Calculated properties

* lanthanum disilicate (La2Si2O7) (P1, no. 1), 600 K: DFT-r2SCAN frequency at which the normalised accumulated lattice thermal conductivity for 100 nm crystallites reaches 50% 65 cm^-1, frequency at which the normalised accumulated lattice thermal conductivity for 100 nm crystallites reaches 90% 436 cm^-1
* Ga1 Rh1 Se3 (Pnma, no. 62), 600 K: r2SCAN+rVV10 frequency at which the normalised accumulated lattice thermal conductivity for 100 nm crystallites reaches 50% 61 cm^-1, frequency at which the normalised accumulated lattice thermal conductivity for 100 nm crystallites reaches 90% 104 cm^-1
* calcium fluoride (CaF2) (P42/mnm, no. 136), 300 K: DFT-r2SCAN frequency at which the normalised accumulated lattice thermal conductivity for 100 nm crystallites reaches 50% 118 cm^-1, frequency at which the normalised accumulated lattice thermal conductivity for 100 nm crystallites reaches 90% 261 cm^-1
* Ag2MnGeTe4 (I-42m), at 300 K: r2SCAN+rVV10 frequency at which the normalised accumulated lattice thermal conductivity for 100 nm crystallites reaches 50% 35 cm^-1, frequency at which the normalised accumulated lattice thermal conductivity for 100 nm crystallites reaches 90% 84 cm^-1